Computed values

With MACE-MPA-0 (machine-learned potential), we obtain for Ti₄CuAg (space group P4/mmm) a unit-cell volume (6 atoms) of 97.73 Å³.
Calculations on BaSr₂CdSb₂O (space group I4mm) with DFT (PBEsol) yield a conventional cell volume of 410.7 Å³ and a number of formula units Z of 2.
Calculations on MoCrPt₁₄ (space group P4/mmm) with DFT (r2SCAN) yield a unit cell volume of 242.2 Å³ and a number of atoms in the cell of 16.
With TM, we obtain for chalcopyrite cadmium germanium phosphide a unit-cell volume of 355.2 Å³ and a number of atoms in the cell of 16.
Calculations on FePt6Ag (space group I4/mmm) with DFT (PBEsol) yield a volume of the conventional unit cell of 236.6 Å³ and a number of formula units Z of 2.
Calculations on In3Sn (space group I4/mmm) with DFT (r2SCAN) yield a cell volume V of 212.2 Å³, a number of atoms in the cell of 8 and a volume per atom of 26.53 Å³.
Calculations on Ba₄InO (space group Cmcm) with r²SCAN+rVV10 yield a unit cell volume of 875.8 Å³ and a number of formula units Z of 4.
Calculations on TaNb₃As₂P₂ (space group Pmm2) with DFT (PBEsol) yield a cell volume (8 atoms) of 130.6 Å³.
With DFT (PBE), we obtain for Cs2Fe2Cl3I3 (space group Cm) a cell volume V of 715.0 Å³ and a number of formula units Z of 2.
With r²SCAN+rVV10, we obtain for LiPt (space group Pm-3m) a unit-cell volume of 24.62 Å³ and a number of atoms in the cell of 2.
Calculations on monoclinic WO3 (space group P21/c) with PET-OMat-S (machine-learned potential) (remark: doubtful) yield a cell volume (Z = 8) of 459.0 Å³.
Calculations on Zr₃SnN (space group Cmcm) with DFT (r2SCAN) yield a unit cell volume (Z = 4) of 367.4 Å³.